| crystal | symmetry | theory | distance to the next valence band [eV] |
|---|---|---|---|
| BaSr2AlO4F | I4/mcm | r2SCAN | 0.14 |
| Ag2Rb2Te4Th | C2/m | r²SCAN+rVV10 | 0.36 |
| brianite (CaMgNa2O8P2) | - | r2SCAN | 0.00 |
| Br2ClCsTl2 | I4/mmm | r²SCAN+rVV10 | 0.22 |